Calculated properties

compound & space group & case & method & remark & result \\
\hline
Ba3MnSb2O9 & P-3m1 & - & r2SCAN+U & - & r.m.s. amplitude of thermal vibration of Ba along the c-axis at T = 298 K 0.076 Å; u_rms,⊥c(Ba, 298 K) 0.075 Å; r.m.s. amplitude of thermal vibration of Mn along the c-axis at T = 298 K 0.070 Å; u_rms,⊥c(Mn, 298 K) 0.069 Å; r.m.s. amplitude of thermal vibration of Sb along the c-axis at T = 298 K 0.052 Å; u_rms,⊥c(Sb, 298 K) 0.052 Å \\
Ba2SrIn2As4 & C2/m & conduction-band electrons & r2SCAN+SOC & The undoped crystal's own electrons and holes change the coefficient by 10 μV/K or more up to 10¹⁸ per cm³ at 600 K and up to 10¹⁹ at 900 K, and the second set's often at heavier doping and lower temperature too. Those values hang on the gap, and on giving electrons and holes the same relaxation time. r2SCAN usually makes a gap too narrow. HSE06 gives these bands a gap of 0.73 eV & S at carrier concentration 1e+18 cm⁻³ and T = 600 K -398 uV/K; S at carrier concentration 1e+19 cm⁻³ and T = 600 K -350 uV/K; S at carrier concentration 1e+20 cm⁻³ and T = 600 K -178 uV/K; S at carrier concentration 1e+21 cm⁻³ and T = 600 K -30 uV/K \\